With GFN1-xTB (tight binding), we obtain for CTi2 (P-3m1) a second-order elastic constant C44 of 91.03 GPa and a Poisson's ratio (Voigt–Reuss–Hill average) of 0.299.

With HSE06 + SOC, we obtain for electrons in cubic double perovskite Ba2ScTaO6 a peak τ-scaled power factor σS²/τ at 300 K under the constraint abs(S) ≥ 100 μV K⁻¹ of 13 ×10¹⁰ W/(m K² s).